Calculated properties

According to MACE-MPA-0+D3(BJ) (machine-learned potential), a sheet of ScSbTe3 has an average in-plane Young's modulus Y$_{2D}$ of 57.63 N/m.